DFT results

* Nd3UO6Cl3 (space group P63/m): r²SCAN phonon contribution to the entropy (T = 50 K) 34 J/(mol K), phonon contribution to the entropy (T = 100 K) 109 J/(mol K), phonon contribution to the entropy (T = 200 K) 244 J/(mol K), phonon contribution to the entropy (T = 298 K) 347 J/(mol K), phonon contribution to the entropy (T = 600 K) 554 J/(mol K), phonon contribution to the entropy (T = 1000 K) 715 J/(mol K)
* iridium diphosphide (IrP2) (space group #14): r²SCAN phonon contribution to the entropy (T = 50 K) 2.4 J/(mol K), phonon contribution to the entropy (T = 100 K) 12.6 J/(mol K), phonon contribution to the entropy (T = 200 K) 38.4 J/(mol K), phonon contribution to the entropy (T = 298 K) 60.6 J/(mol K), phonon contribution to the entropy (T = 600 K) 107.7 J/(mol K), phonon contribution to the entropy (T = 1000 K) 144.6 J/(mol K)
* hexagonal HfRuP: r²SCAN phonon contribution to the entropy (T = 50 K) 9.0 J/(mol K), phonon contribution to the entropy (T = 100 K) 30.0 J/(mol K), phonon contribution to the entropy (T = 200 K) 66.0 J/(mol K), phonon contribution to the entropy (T = 298 K) 91.8 J/(mol K), phonon contribution to the entropy (T = 600 K) 141.6 J/(mol K), phonon contribution to the entropy (T = 1000 K) 179.1 J/(mol K)
* NiSbF5 (space group #2): r2SCAN+U phonon contribution to the entropy (T = 50 K) 19.6 J/(mol K), phonon contribution to the entropy (T = 100 K) 57.4 J/(mol K), phonon contribution to the entropy (T = 200 K) 128.1 J/(mol K), phonon contribution to the entropy (T = 298 K) 184.1 J/(mol K), phonon contribution to the entropy (T = 600 K) 296.1 J/(mol K), phonon contribution to the entropy (T = 1000 K) 382.9 J/(mol K)